Computed values

monoclinic BiO2(100)/hexagonal MoSe2(0001) junction
functional: r2SCAN+rVV10 with HSE06 band edges
valence offset (film less substrate): -0.889 eV
conduction offset (film less substrate): 0.0192 eV

SnGe in F-43m
functional: AM05
volume: 28.9 Å³/atom

VS2 in P6_3/mmc, #194, layer: kind 2 of 2
functional: hybrid DFT (HSE06)
theoretical layer band gap: 0.92 eV

ordered CdSe0.25S0.75 in R3m, #160, cadmium-site vacancy, Wyckoff position 3a (0, 0, 0)
functional: r2SCAN+rVV10 with HSE06 band edges
remark: further charges may be stable
zero phonon line (electron capture at charge -1): 0.50 eV
relaxation energy (electron capture at charge -1): 0.36 eV
mean phonon energy (electron capture at charge -1): 16 meV
lower bound on the Huang Rhys factor (electron capture at charge -1): 23.1
classical barrier to nonradiative capture (electron capture at charge -1): 0.01 eV

Ni15Co4Ge in P4/mmm, #123, hydrogen at an interstitial site
functional: DFT (r2SCAN)
binding energy of one added H atom: -0.07 eV
volume that one added H atom takes up: 2.2 Å³
change of the cell's net moment with one H atom added: -0.82 μB
net moment lost on adding one H atom: 0.82 μB

2H-WS2 in P63/mmc, Ta on W's site
functional: r2SCAN+rVV10 with HSE06 band edges
transition level above valence band (0/-1): 0.09 eV
transition level below conduction band (0/-1): 1.48 eV

FePO4 in C222_1, #20
functional: r2SCAN+U
hole mass (along a): 2.9 m_e
hole mass (along c): 3.2 m_e
hole mass (along b): 3.4 m_e

tetragonal CuBSe2(101)/fluorite CaF2(110) junction
functional: r2SCAN+rVV10 with HSE06 band edges
valence offset (film less substrate): 4.94 eV
conduction offset (film less substrate): -2.21 eV

SbO5As in C2/c, #15, calculated at 600 K
functional: DFT (r2SCAN)
lattice thermal conductivity (a): 3.6 W/(m K)
lattice thermal conductivity (b): 3.4 W/(m K)
lattice thermal conductivity (c): 5.0 W/(m K)

NdK3P2S8 in P2_1/c, #14
functional: r2SCAN+rVV10
elastic constant (C46): 6.0 GPa

Sr3GdRhO6 in R-3c
functional: DFT (r2SCAN)
magnetic moment: 0.64 μB/atom

ordered Ga0.25Al0.75P in P-43m, #215, hydrogen at an interstitial site
functional: DD-RSH-CAM
transition level above valence band (+1/-1): 1.50 eV
transition level below conduction band (+1/-1): 0.98 eV

Hg2PBrCl in C2/m, #12, sulfur incorporated on the chlorine sublattice, Δμ from equilibrium with the host's decomposition products
functional: r2SCAN+rVV10 with HSE06 band edges
formation energy with Fermi level at valence band top (charge +3): 0.23 eV
formation energy with Fermi level at valence band top (charge +2): 0.55 eV
formation energy with Fermi level at valence band top (charge +1): 0.64 eV
formation energy with Fermi level at valence band top (charge -1): 2.13 eV

Sr4SbBr5 in C2/m, #12, (100) slab, 9.2 Å thick film
functional: DFT (r2SCAN)
surface ionization energy: 3.74 eV

Au2NiSb6 in P-31m, #162
functional: r2SCAN+rVV10
nearest neighbours (Ni–Sb): 2.60 Å
nearest neighbours (Au–Sb): 2.77 Å

Na8Si7O18 in R-3m, #166
functional: DFT (r2SCAN)
bulk modulus: 131 GPa

AgFeSrP in P4/nmm, #129
functional: DFT (r2SCAN)
states at the Fermi level: 0.34 per eV per atom

MgScAlTe4 in I-4
functional: DFT (r2SCAN)
formation energy: -0.90 eV/atom

Cu3Pt4 in R3, #146
functional: DFT (r2SCAN)
elastic constant (C11): 323 GPa
elastic constant (C12): 179 GPa
elastic constant (C13): 167 GPa
elastic constant (C33): 327 GPa
elastic constant (C44): 58.2 GPa
elastic constant (C14): 19.7 GPa

CrB-type YGe in Cmcm, dilute La solute
functional: DFT (r2SCAN)
remark: it replaces Y; with a chemical potential of -1.74 eV for the replaced atom
heat of solution from its element: -1.38 eV

AlLiSe2 in Pna2_1, #33
functional: DFT (r2SCAN)
shear modulus: 19.8 GPa
Young's modulus: 50.9 GPa
Poisson ratio: 0.29
density: 3.42 g/cm³
hydrostatic bulk modulus: 39.7 GPa
universal anisotropy index: 0.22

Li2O in Fm-3m, Zn on Li's site, in the growth that favours it most
functional: r2SCAN with HSE06 band edges
formation energy with Fermi level in mid gap: 1.13 eV

cubic BP(110)/SiC(100) [F-43m] junction, coincidence cell 2
functional: r2SCAN+rVV10 with HSE06 band edges
valence offset (film less substrate): 1.61 eV
conduction offset (film less substrate): 1.34 eV

BaSO3 in Pm, #6
functional: DFT (r2SCAN)
elastic constant (C44): 21.3 GPa
elastic constant (C55): 3.9 GPa
elastic constant (C66): 31.3 GPa
elastic constant (C15): 1.1 GPa
elastic constant (C25): 2.5 GPa
elastic constant (C35): 4.7 GPa